Calculations on monoclinic KGaSi2O6 (space group C2) with r2SCAN meta-GGA yield a magnetic moment of 0.00 μB per formula unit.